formula	symmetry	case	method	remark	result
Ca₂Rh₂Ag	Immm, no. 71	-	r2SCAN	without LO-TO splitting	ω_max(Γ) 227 cm⁻¹
LaFeSn₂	P1̄, no. 2	-	r2SCAN	-	d(log moment)/d(log volume) 0.64; incompressibility K 66.7 GPa
Au3GaSn	C2/m	-	r2SCAN	-	E_f -0.10 eV/atom
TlAgPuCl5	C2/c	-	r2SCAN+rVV10	-	m*_DOS (electrons) 12 m_0; NC (300 K) 9.9e+20 cm^-3; energy separation to the next conduction band of the same spin 0.00 eV; energy of the opposite-spin conduction band minimum above the CBM 1.52 eV; density of states effective mass of holes 27 m_0; effective density of states for holes at T = 300 K 3.6e+21 cm^-3
(1 1 1)-oriented Ni₂B surface	Cmce, no. 64	no spin	r2SCAN	-	surface energy 2.40 J/m²
Mo2S2SeTe	Cm	sheet, 1 layer	r2SCAN+D3(BJ)	-	average electron effective mass 0.55 m_0
CrB-type TaB	-	+1.5% uniaxial strain along [001]	CHGNet 0.3.0 (machine-learned potential)	-	lowest optical-branch frequency at the BZ center (negative for an imaginary mode) 96.23 cm⁻¹
SrCo(SeO₄)₂	R3̄, no. 148	at 300 K	r2SCAN+U	-	100 × F_cubic/F_harmonic at classical thermal displacements 15; four-phonon percentage of the total scattering rate of heat-carrying phonons 19; percentage of lattice thermal conductivity from wave-like tunnelling 26
melt-quenched amorphous La₄₀O₆₀	-	Ge dopant on a La site (Ge_La)	HSE06	this method missed its lab check; a learned potential made the glass	std. dev. over sites, vertical level vs. VBM, 0 → +1 0.74 eV; std. dev. over sites, vertical level vs. VBM, 0 → -1 0.44 eV; std. dev. over sites, vertical level vs. VBM, -1 → 0 0.39 eV
oxygen in titanium at 700 K	-	-	r2SCAN	-	free energy change per solute atom on segregation from the bulk to grain boundaries -0.090 eV; minimum segregation energy -0.083 eV; solute misfit volume 3.499 Å3
Mn₂TaGe	I4/mmm, no. 139	-	r2SCAN	-	DOS(EF) 0.61 per eV per atom
(101̄0)-oriented ordered Sr₀.₅Ca₀.₅Au₂ surface	P6/mmm, no. 191	terminated by 2 Au over SrCa	r2SCAN	-	shift of the outer Au atoms toward the vacuum, relative to the slab midplane -0.07 angstrom
PdAgO₂	Pmmm, no. 47	-1% biaxial strain in the (001) plane	r2SCAN	-	lowest optical-branch frequency at the BZ center (negative for an imaginary mode) 111.2 cm⁻¹
GdCu4In	F-43m	(110) surface	r2SCAN	-	surface energy 1.51 J/m²
NbSe₅	Cmcm, no. 63	-	r2SCAN+rVV10	-	Nb-site Vzz -2.72 ×10²¹ V/m²; asymmetry parameter η of the Nb EFG tensor 0.78; magnitude of CQ(Nb) 21.0 MHz; position of the highest-frequency peak in the niobium NQR spectrum 3.32 MHz
Ba2ZnRhO6	Fm-3m	-	r2SCAN	-	one-dimensional rms displacement of Ba atoms at 298 K 0.075 angstrom; one-dimensional rms displacement of Zn atoms at 298 K 0.077 angstrom; one-dimensional rms displacement of Rh atoms at 298 K 0.056 angstrom; one-dimensional rms displacement of O atoms at 298 K 0.089 angstrom
Mg₇In₂Ga	P3m1, no. 156	-	r2SCAN	-	bare Drude plasma energy 4.60 eV; lowest principal unscreened plasma frequency 4.12 eV; first (lowest) plasmon energy 11.43 eV; opaque-surface solar absorptance α_sol 35 %; visible light transmittance of a 10 nm film 7 %; energy width ΔE of the hyperbolic window 0.00 eV
Ba₂SmBiO₆	R3̄, no. 148	-	r2SCAN	-	average electron effective mass 0.49 m_0
Rb2Gd4Cu4S9	C2/m	at 300 K	r2SCAN	-	lattice thermal conductivity (κl) along [100] 0.89 W/mK; lattice thermal conductivity along [010] 1.4 W/mK; κph ∥ c 0.84 W/mK
Ba₄Sn₃O₁₀	I4/mmm, no. 139	interstitial Sn (Snᵢ), in the growth that favours it most	r2SCAN with HSE06 band edges	further charges may be stable	defect formation energy ΔHD,q (q = 0, EF = EV) 6.22 eV
junction between Ga₀.₃₇₅Al₀.₆₂₅N and Ga₀.₂₅Al₀.₇₅N (substrate: AlN(101̄0))	-	-	HSE06 + SOC	this method failed a lab check: barrier for holes	hole barrier from Ga0.375Al0.625N into Ga0.25Al0.75N 0.129 eV
LiScPtSn	F-43m	-	MACE-MPA-0 (machine-learned potential)	without LO-TO splitting	ω_max(Γ) 381 cm⁻¹
RhPtGe₂	Pmc2₁, no. 26	-	r2SCAN	-	N(EF) with SOC 0.16 per eV per atom
NaYIn₂Br₆	R3, no. 146	-	r2SCAN + SOC	-	valence-band spin splitting 0.00 meV; k-linear spin-splitting coefficient of the valence band 0.07 eV Å; conduction-electron spin splitting 4 meV; CB spin-splitting coefficient α 0.11 eV Å